Computed values

[r2SCAN] BaPdTeO6 in P312: highest mode slope = 5.1 cm-1/GPa, highest mode Gruneisen parameter = 0.73, least Gruneisen parameter of modes from 50 cm-1 = -0.21, bulk modulus = 96 GPa
[r2SCAN] β-Ge3N4 in P63/m: highest mode slope = 5.9 cm-1/GPa, highest mode Gruneisen parameter = 1.29, least Gruneisen parameter of modes from 50 cm-1 = -3.4, bulk modulus = 199 GPa; vs experimental value: bulk modulus 218 GPa (β)